Task: estimate the r2SCAN result for rhombohedral ZnPtO3 (zinc platinum oxide) in #148.
Answer: net magnetic moment 0.00 μB per formula unit